Calculated properties

crystal, space group, system, functional, remark, result
Al2In, Pmmn, lattice parameters set to Mg2In values, r2SCAN+rVV10, -, DOS within ~0.2 eV of EF 0.458 states/eV per atom
NiAuAl4, P3m1, lattice parameters set to NiCuAl4 values, MS-B86bl, doubtful, DOS within ~0.2 eV of EF 0.308 states/eV per atom
V2Co3, I4/mmm, -, WC, -, DOS within ~0.2 eV of EF 1.005 states/eV per atom; spin polarisation of the electronic states near the Fermi level -20.41 %; maximum site-projected spin moment 1.181 μB
TiNb2Cr, P4/mmm, lattice parameters set to TiV2Cr values, rSCAN, -, DOS within ~0.2 eV of EF 1.085 states/eV per atom; average band velocity magnitude at EF 4.486 10⁵ m/s
ZrTi2PdSi4, Pm, -, r²SCAN, -, DOS within ~0.2 eV of EF 0.418 states/eV per atom
Pt2CuAl4, C2/m, lattice parameters set to Ni2CuAl4 values, PBEsol, -, DOS within ~0.2 eV of EF 0.280 states/eV per atom
MnFeNi6, P4/mmm, -, r²SCAN, -, DOS within ~0.2 eV of EF 0.472 states/eV per atom; spin polarisation of the electronic states near the Fermi level -39.93 %; maximum site-projected spin moment 3.605 μB
Re2CoZn, P4mm, on the lattice of Mn2CoZn, r²SCAN, -, DOS within ~0.2 eV of EF 0.832 states/eV per atom; average band velocity magnitude at EF 2.580 10⁵ m/s
LaNi2Sb2, I4/mmm, -, LDA, -, DOS within ~0.2 eV of EF 0.389 states/eV per atom
Ru4Pd4Ni, I4/mmm, -, LDA (VWN), -, DOS within ~0.2 eV of EF 1.459 states/eV per atom
Ta3Cu, P4/mmm, -, HSE06, -, DOS within ~0.2 eV of EF 0.661 states/eV per atom; average band velocity magnitude at EF 4.488 10⁵ m/s
Ta2Co2Al(1 0 0) slab, P4/mbm, 13.6 Å thick layer, r²SCAN, -, DOS within ~0.2 eV of EF 0.708 states/eV per atom
CaF2-type PtAl2, -, -, SCAN+rVV10, -, DOS within ~0.2 eV of EF 0.375 states/eV per atom; average band velocity magnitude at EF 10.35 10⁵ m/s
MgTiRh4Zn2, P4/mmm, "[100], [001] shear strain component = +1.2%", LDA, -, DOS within ~0.2 eV of EF 0.383 states/eV per atom
Zr3Co2Ga4(1 1 0) slab, C2/m, 14.9 Å thick layer, PBEsol, -, DOS within ~0.2 eV of EF 0.673 states/eV per atom
hexagonal Cr2N(10-10) slab, -, 8.2 Å thick layer, PBEsol, -, DOS within ~0.2 eV of EF 0.864 states/eV per atom